Calculated properties

Formula  Symmetry  System  Method  Result
rhombohedral Li₂YZr₂N₄  R3̄m, #166  spin-orbit: if heavy  r²SCAN  ρph(300 K) along the most conductive axis 24.47 μΩ·cm; electrical resistivity anisotropy ratio (max/min) 44.21; phonon contribution to the resistivity at 77 K from Ziman's formula with the r2SCAN functional and any spin-orbit coupling (SOC) correction 2.70 μΩ·cm; r2SCAN phonon-limited temperature coefficient of resistivity α at 300 K with any correction for spin-orbit coupling 0.450 % per K; τ_Drude (300 K, r2SCAN, SOC-corrected where applicable) 10.7 fs; r²SCAN intraband plasma frequency with spin-orbit coupling correction, if any 3.56 eV
tetragonal Sc₂HfTaOs₄  P4/mmm, #123  -  GGA-PBEsol  ρph(300 K) along the most conductive axis 3.81 μΩ·cm; electrical resistivity anisotropy ratio (max/min) 1.03; phonon contribution to the electrical resistivity at 77 K (Ziman formula) 0.59 μΩ·cm; phonon-limited temperature coefficient of resistivity α (300 K) 0.364 % per K; electron mean free time in the Drude model at 300 K 44.1 fs; plasma frequency (PBEsol) 5.35 eV
orthorhombic Sc₄As₃S  Cmmm, #65  -  r²SCAN  ρph(300 K) along the most conductive axis 16.15 μΩ·cm